[r²SCAN+rVV10 with HSE06 band edges] HgGa4Sb4Te [R3m], interstitial H, in the growth that favours it most: defect formation energy E^f for a mid-gap Fermi level = 1.77 eV
[PBEsol+DMFT at 600 K with a fixed double counting] Mn2FeGe3 [Cmmm]: relative DMFT spectral weight of the magnetic ions at the poorer gap edge (taken as 0 for no gap or a gap set by a wide band) = 0.00 %
[PBEsol+DMFT] nickel disilicide (NiSi2) [Pnnm]: largest long-lived d-shell local moment in the paramagnetic state = 0.015 μ_B, max. d-shell μ_inst = 0.974 μ_B, quasiparticle mass renormalization = 1.067
[DD-RSH-CAM with r²SCAN's spin-orbit coupling] Bi2I4O13 [P2_12_12_1], on the r2SCAN structure: calculated band-gap energy = 5.14 eV
[r2SCAN] ScZr3N5 [P2_1/m]: calculated lowest direct bandgap = 0.73 eV
[r2SCAN] CaF2 [Fm-3m], +1% uniaxial strain along [110]: energy relative to the unstrained structure = 0.427 meV atom⁻¹, applied uniaxial stress (σ > 0 for tension) = 1.019 GPa
[r2SCAN] (10-14)-oriented CaGaGe surface [P6_3/mmc], terminated by Ga over Ge, Ge, Ga and 4 Ca: displacement of surface gallium atoms away from the middle of the slab = -0.33 angstrom
[r2SCAN] AgTaWO6 [R3]: single-crystal elastic constant C11 = 204 GPa, single-crystal elastic constant C12 = 110 GPa, single-crystal elastic constant C13 = 99.6 GPa, single-crystal elastic constant C33 = 234 GPa, single-crystal elastic constant C44 = 21.1 GPa, single-crystal elastic constant C14 = 22.6 GPa
[HSE06+SOC] NbSeCl3 [P2/c], p-type transport: peak thermoelectric power factor per relaxation time at 300 K = 4.7 ×10¹⁰ W/(m K² s), peak thermoelectric power factor per relaxation time at 600 K = 8.0 ×10¹⁰ W/(m K² s), peak thermoelectric power factor per relaxation time at 900 K = 8.1 ×10¹⁰ W/(m K² s)
[Boltzmann equation in r²SCAN+rVV10] TlSe-type thallium indium diselenide, temperature: 300: lattice thermal conductivity (κxx + κyy + κzz)/3 at 300 K (r2SCAN, BTE) = 0.75 W/(m·K), lattice contribution to the thermal conductivity along the least conducting axis at 300 K, calculated by solving the BTE with the r²SCAN functional = 0.39 W/(m·K), ratio of largest to smallest principal lattice thermal conductivity at 300 K from the phonon Boltzmann equation at the r²SCAN level = 3.84, r2SCAN Boltzmann-equation mean phonon linewidth relative to frequency at 300 K = 6.10 %, relative coherence contribution to the lattice thermal conductivity at 300 K (BTE, r2SCAN) = 12.00 %
[r2SCAN] Ta0.75Mo0.25 [Im-3m], random alloy: E_mix = -77.2 meV atom⁻¹, solid-solution interaction parameter W = -0.412 eV per shared site, mass density = 15.29 g/cm^3, excess volume relative to Vegard's law = -0.4 %
[r2SCAN] ZrAuZn2 [Cmcm]: Zr 4d electron count per atom (filled states) = 3.4, centroid of the occupied Zr 4d PDOS (EF = 0) = -1.86 eV, Au 5d electron count per atom (filled states) = 9.6, centroid of the occupied Au 5d PDOS (EF = 0) = -5.20 eV, Zn 3d electron count per atom (filled states) = 10, centroid of the occupied Zn 3d PDOS (EF = 0) = -7.35 eV
[HSE06+SOC] ZrSnF6 [Fm-3m], p-type transport: Seebeck coefficient at 600 K and a carrier concentration of 1e+18 cm⁻³ = 676 μV/K, Seebeck coefficient at 600 K and a carrier concentration of 1e+19 cm⁻³ = 478 μV/K, Seebeck coefficient at 600 K and a carrier concentration of 1e+20 cm⁻³ = 284 μV/K, Seebeck coefficient at 600 K and a carrier concentration of 1e+21 cm⁻³ = 116 μV/K
[HSE06+SOC] Cu3TaTe2Se2 [Cmm2], p-type transport: peak thermoelectric power factor per relaxation time at 300 K = 4.9 ×10¹⁰ W/(m K² s), peak thermoelectric power factor per relaxation time at 600 K = 18 ×10¹⁰ W/(m K² s), peak thermoelectric power factor per relaxation time at 900 K = 33 ×10¹⁰ W/(m K² s)
[r²SCAN+U shifted to the HSE06 gap] CaLaMnNbO6 [Pc]: refractive index n (λ → ∞) = 2.05, high-frequency relative permittivity = 4.20, index of refraction at 589 nm = 2.10, Δn(λ → ∞) = 0.072, Δn(589 nm) = 0.084, constringence = 27
[r2SCAN] Pt2TiGa [Pmmn]: G = 34.5 GPa, modulus of elasticity in tension = 98.2 GPa, Poisson ratio (ν) = 0.42, mass density = 14 g/cm^3, hydrostatic bulk modulus = 207 GPa, universal anisotropy = 17